{"compound": "BaTiSe3", "space_group": "P63/mmc", "system": "-2% uniaxial strain along [0001]", "method": "r²SCAN", "volume [Å³ per atom]": 26.0}
{"compound": "Zr2V2CN", "space_group": "P2/m, no. 10", "method": "HSEsol", "computed band gap [eV]": 0.00}
{"compound": "cascandite (CaScSi3O8(OH))", "method": "r²SCAN", "bulk modulus [GPa]": 87}
{"compound": "ordered K2Si0.5Ge0.5P2", "space_group": "I222, no. 23", "system": "-1% uniaxial strain along [001]", "method": "r²SCAN", "lowest optical phonon at the zone centre (negative if imaginary) [cm⁻¹]": 79.54, "mean electronic relative permittivity": 5.188, "long-wavelength refractive index (mean over directions)": 2.278}
{"compound": "Bi2O2(SeO4)", "space_group": "Ccce", "system": "at 300 K", "method": "r²SCAN", "frequency below which heat is carried in 100 nm grains (50%) [cm-1]": 81, "frequency below which heat is carried in 100 nm grains (90%) [cm-1]": 309}
{"compound": "potassium manganese titanium oxide (KMn2Ti2O7)", "space_group": "Imm2, no. 44", "method": "r2SCAN+U", "energy of formation [eV per atom]": -2.64}
{"compound": "barium zirconium oxide (Ba2Zr7O16)", "space_group": "R-3, no. 148", "system": "at 600 K", "method": "r²SCAN", "cubic forces at classical thermal displacements percent of harmonic": 19, "four phonon percent of heat carrying phonons scattering": 8, "tunnelling percent of conductivity": 32}
{"compound": "Li2CdZnP2", "space_group": "R3m", "method": "PBEsol", "energy of formation [eV per atom]": -0.49}